Calculated properties

1. MgLi (P-6m2), lattice fixed to that of LiPt: GGA-PBE lowest optical phonon at the zone centre (negative if imaginary) 213.2 cm⁻¹